Computed values

* BaAgF₅ (space group No. 2): r2SCAN Pugh ratio (K/G) 3.11, P-wave velocity V_P 3.14 km s⁻¹, transverse sound velocity 1.49 km s⁻¹, mean sound speed 1.68 km s⁻¹, Debye temp. 201 K, minimum phonon thermal conductivity 0.55 W/m·K
* ZnMoO₂ (space group No. 166): r²SCAN+U logarithmic volume derivative of the magnetic moment 0.41, bulk modulus B 103 GPa
* YScAl₃Si₂ (space group No. 8): r2SCAN R at λ = 450 nm 58 %, R at λ = 550 nm 56 %, R at λ = 633 nm 57 %, R at λ = 650 nm 57 %
* CsPu2Br5 (space group Immm): r²SCAN+rVV10 distance between the nearest plutonium and bromine atoms 2.99 Å, distance between the nearest cesium and bromine atoms 3.75 Å
* AsSeF (space group No. 4): r²SCAN+D3(BJ) static dielectric constant κ 8.0
* GeTeSe (space group No. 71): r²SCAN + spin-orbit coupling (remark: The undoped crystal's own electrons and holes change the coefficient by 10 μV/K or more up to 10²¹ per cm³ at 300 K, up to 10²¹ at 600 K and up to 10²¹ at 900 K, and the second set's often at heavier doping and lower temperature too. Those values hang on the overlap, and on giving electrons and holes the same relaxation time. r2SCAN can close a real gap) σ_c/τ (undoped, 300 K) 42 ×10¹⁸ per Ω m s, σ_c/τ (undoped, 600 K) 43 ×10¹⁸ per Ω m s, σ_c/τ (undoped, 900 K) 45 ×10¹⁸ per Ω m s
* CsCrAs₂O₇ (space group No. 14): r²SCAN+U effective mass of electrons 4.30 m₀
* CaLaInGa (space group F-43m): vdW-DF (remark: doubtful: it includes the strain energy of another functional's geometry) heat of formation -0.51 eV per atom
* LaMg₃Ag₂ (space group No. 191): r2SCAN mean Bader atomic volume of lanthanum 27.7 Å³, mean Bader atomic volume of magnesium 10.9 Å³, mean Bader atomic volume of silver 39.3 Å³
* V₂Ni (space group No. 69), (010) in-plane biaxial strain of -1%: PBEsol density of states N(E) averaged over approximately E_F ± 0.2 eV 0.984 states/eV per atom, average Fermi velocity 3.400 10⁵ m/s, energy relative to the unstrained structure 2.301 meV atom⁻¹, mean biaxial stress (tension positive) -3.237 GPa
* Pb₃Hg₂S₄Te (space group No. 44), lattice fixed to that of Cd₃Hg₂S₄Te: WC calculated band gap E_g 0.54 eV
* U₂SOTe₂ (space group No. 115), 1/1 SL: PBEsol density 10.09 g/cm³, mean nearest-neighbour (NN) spacing 2.753 Å, a-axis length 4.132 Å, length of lattice vector c 7.513 Å, mean O–neighbor distance (4 nearest neighbors) 2.511 Å, mean S–neighbor distance (4 nearest neighbors) 2.511 Å
* AuCu₃In (space group No. 74): PBEsol heat of formation -0.04 eV per atom
* CsSrP (space group No. 129): MACE-MPA-0 (machine-learned potential) Hill shear modulus 10.03 GPa, Young's modulus (Voigt–Reuss–Hill average) 25.99 GPa, c11 38.69 GPa, c12 7.18 GPa, c13 16.19 GPa, c33 34.48 GPa
* Ba₄AgF₁₀ (space group No. 166): r2SCAN electron effective mass m_n* (density of states) 1.2 m₀, conduction band effective density of states N_c at room temperature 3.3e+19 per cm³, energy difference from the first conduction band to the next with the same spin 4.79 eV, E_CBM(opposite spin) − E_CBM 4.67 eV, hole effective mass m_p* 2.5 m₀, hole DOS effective mass 4.8 m₀
* Sr₂Be₂SnO₆ (space group No. 166): r2SCAN energy above the convex hull 65 meV atom⁻¹, cohesive energy per atom 5.56 eV per atom, density 5.05 g/cm³, DFT+SOC formation energy -2.697 eV per atom